{"formula": "I4/mmm In(001) grown on I4/mmm WSi2(001), coincidence cell 2", "xc": "r2SCAN+rVV10", "work of separation [J/m²]": 1.74, "shortest distance across [Å]": 2.65, "contact potential [eV]": -0.723}